DFT results

r2SCAN+U+rVV10 gives C6H18N2O10Te2V2 in P21/c, #14 a formation enthalpy of -0.75 eV atom⁻¹.

r2SCAN+rVV10 predicts that Tl4Sn5Sb8Se24 in C2/m, #12 has a formation enthalpy of -0.38 eV atom⁻¹.

r2SCAN+rVV10 gives Na3OsBr8 in C222, #21 a formation enthalpy of -0.92 eV atom⁻¹.

r²SCAN predicts that TaPd4Cu in C2/m, #12 has a formation enthalpy of -0.34 eV atom⁻¹.

PET-OMat-S (machine-learned potential) gives Zr2NbNi2 in Immm, #71 a formation enthalpy of -0.24 eV atom⁻¹.

HSE06 gives ZrPd2Au in I4/mmm, #139 (remark: doubtful: it includes the strain energy of another functional's geometry) a formation enthalpy of -0.86 eV atom⁻¹.

r2SCAN+rVV10 predicts that PbBi2(TeO6)(SeO4)2 in P-31c, #163 has a formation enthalpy of -0.96 eV atom⁻¹.

r2SCAN+rVV10 gives NbI3BrCl in P-1, #2 a formation enthalpy of -0.83 eV atom⁻¹.

GGA-PBEsol gives SrFeRhP2 in I-4m2, #119 a formation enthalpy of -0.95 eV atom⁻¹.

HSE06 predicts that Zn2AgS4 in Fd-3m, #227 (remark: doubtful: it includes the strain energy of another functional's geometry) has a formation enthalpy of 0.03 eV atom⁻¹.

r²SCAN predicts that Ca2TiIrO6 in P21/c has a formation enthalpy of -2.65 eV atom⁻¹.

r²SCAN gives CaCu2Ga2 in I4/mmm a formation enthalpy of -0.30 eV atom⁻¹.